DFT results

Within r2SCAN with spin–orbit coupling, holes in MgCdSe2 in R3m is found to have a thermopower S with 1e+18 carriers/cm³ at 900 K of 689 μV/K, a thermopower S with 1e+19 carriers/cm³ at 900 K of 491 μV/K, a thermopower S with 1e+20 carriers/cm³ at 900 K of 300 μV/K and a thermopower S with 1e+21 carriers/cm³ at 900 K of 139 μV/K.

Sc<sub>2</sub>SrBa<sub>2</sub>O<sub>6</sub> in I4/mmm, tetragonal was studied in r2SCAN, where its energy separation ΔE to the next valence band equals 0.12 eV.